HSE predicts that a (001)-oriented surface of high-temperature Ru₂Ge₃ (top layer half a layer of RuGe₂, then Ru, from the bulk band edges) has an E_vac − E_VBM of 4.4 eV. MACE-MPA-0 (machine-learned potential) gives IrCo8 (I4/mmm) a C44 of 147.5 GPa, a ν_H of 0.271, a polycrystalline longitudinal sound velocity of 5.776 km/s, a shear sound speed (polycrystalline) of 3.237 km/s and a θ_D from elastic constants of 476.1 K. r²SCAN predicts that Ti₈MnSn₂ (Immm) has an EFG tensor eigenvalue V_zz for Mn of 5.93 ×10²¹ V/m², an EFG asymmetry parameter η at the Mn site of 0.27, a magnitude of the Mn quadrupole coupling constant of 47.3 MHz, a max. NQR freq. (Mn) of 14.0 MHz, an EFG tensor eigenvalue V_zz for Sn of 4.31 ×10²¹ V/m² and an EFG asymmetry parameter η at the Sn site of 0.82. r²SCAN predicts that AcBeZrN₃ (P2₁/m) has an EFG tensor eigenvalue V_zz for Be of -0.47 ×10²¹ V/m², an EFG asymmetry parameter η at the Be site of 0.11, a magnitude of the Be quadrupole coupling constant of 0.604 MHz, a max. NQR freq. (Be) of 0.303 MHz, an EFG tensor eigenvalue V_zz for Ac of -43.6 ×10²¹ V/m² and an EFG asymmetry parameter η at the Ac site of 0.36.